EuTiSbO6 [P312] was studied in DFT-r2SCAN, where its opposite-spin valence band edge below the VBM equals 0.30 eV and its opposite-spin CBM relative to the overall CBM equals 2.62 eV.

Within r²SCAN+U, K4ScNp3O12 [C2/m] is found to have an opposite-spin valence band edge below the VBM of 1.09 eV and an opposite-spin CBM relative to the overall CBM of 0.04 eV.

Within r²SCAN+rVV10, Cs3Np3ZrS8 [R-3m] is found to have an opposite-spin valence band edge below the VBM of 2.18 eV and an opposite-spin CBM relative to the overall CBM of 0.33 eV.